Calculated properties

crystal, space group, theory, remark, result
SnBi12O20, I23, HSE06 hybrid DFT, -, unit cell volume (Z = 2) 1088 Å³; volume per atom 16.48 Å³
BePd2La, Cmcm, r2SCAN meta-GGA, -, unit cell volume 290.9 Å³; number of atoms in the cell 16; volume per atom 18.18 Å³
GaScCO, R3m, HSE06+D3, -, unit cell volume (hexagonal axes) 139.8 Å³; number of atoms in the cell 12; volume per atom 11.65 Å³
LiCu7Mo3O16(ClO4), P1, HSE06 hybrid DFT, -, unit cell volume 427.2 Å³; number of formula units Z 1
NiPtTi2Ge2, R3m, DFT-LDA, -, "unit cell volume (hexagonal axes, 18 atoms) 281.7 Å³"
Ga17Ru7Zr6, Fm-3m, r2SCAN meta-GGA, -, unit cell volume 1895 Å³; number of atoms in the cell 120
ZnMo4SiC2, P-6m2, HSE06 hybrid DFT, -, unit cell volume 102.9 Å³; number of formula units Z 1
Hf5S4, I4/m, r2SCAN meta-GGA, -, unit cell volume (18 atoms) 352.0 Å³
VSc4N5, R-3m, MACE-MPA-0 (machine-learned potential), -, unit cell volume (hexagonal axes) 324.3 Å³; number of atoms in the cell 30; volume per atom 10.81 Å³
Nb3Sr2BaO9, P-3m1, MACE-MPA-0 (machine-learned potential), -, unit cell volume (15 atoms) 207.2 Å³
Cd2AsCl, R3m, DFT (PBEsol), -, "unit cell volume (hexagonal axes, 12 atoms) 345.5 Å³"
RuPbO3, P2_1/m, MACE-MPA-0+D3(BJ) (machine-learned potential), doubtful: it relaxed to a cell whose proportions differ from the given one's by over 8%, unit cell volume 133.8 Å³; number of formula units Z 2